Computed values

CuSeO4 (C2/c)
functional: DFT-r2SCAN
effective density of states at the valence band edge at 300 K: 5.6e+19 cm⁻³
separation of the two highest valence bands in the VBM spin channel: 0.37 eV
energy distance to the opposite-spin VBM: 0.59 eV

AgCrTaS4 (Imma)
functional: r2SCAN with spin–orbit coupling
local orbital moment on Cr for spin quantisation along the c axis: -0.031 Bohr magnetons
orbital magnetic moment of chromium with spins along the b axis: -0.030 Bohr magnetons

NiPd2Zn3 (P4/mmm)
functional: DFT-r2SCAN
resistivity ρ at 300 K: 5.9 uOhm cm

Ca3Mo2O7 (Cmc2_1)
functional: DFT-HSE06
maximum local moment m_max: 0.98 Bohr magnetons
magnetization: 0.00 T
energy by which FM order is favored over the best competing order: -81 meV per magnetic atom

NaFeN (P21/c)
functional: DFT-r2SCAN
average spin moment ms per Fe site including the moments it induces: 3.1 Bohr magnetons

BiCo2BP2O10 (P2_1/m), evaluated at temperature T = 600 K
functional: r2SCAN+U
50% thermal conductivity accumulation frequency at 100 nm grain size: 61 cm⁻¹
90% thermal conductivity accumulation frequency at 100 nm grain size: 315 cm⁻¹

VPdAu2 (P2_1/m)
functional: DFT-r2SCAN
ωp: 2.28 eV
RMS Fermi velocity: 2.53 ×10⁵ m/s
bulk resistivity × electron mean free path: 26.1 ×10⁻¹⁶ Ω m²
smallest principal plasma frequency: 1.98 eV
ωp,max: 2.56 eV
ρ0λ along the best axis: 21.5 ×10⁻¹⁶ Ω m²

RhIrAs6 (C2/m)
functional: DFT-r2SCAN
average Bader volume of Rh: 17.1 Å^3
average Bader volume of Ir: 19.4 Å^3
average Bader volume of As: 19.4 Å^3